Task: estimate the r2SCAN meta-GGA result for 193Ir Mössbauer spectroscopy of cubic Fe7Ir [Im-3m, #229].
Answer: Ir isomer shift relative to Ir metal 1.17 mm/s and ΔEQ(Ir) 0.00 mm/s